Q: What does derived from Boltzmann transport at a constant relaxation time (r²SCAN's bands fitted to HSE06's, with spin-orbit coupling), and from Boltzmann transport with scattering in proportion to the density of states (r²SCAN's bands fitted to HSE06's, with spin-orbit coupling) give for La5Ge3N (P63/mcm) (temperature: 300, bands: hse06)?
A: The two-model consensus thermoelectric power at room temperature with no doping is 0.0 uV/K.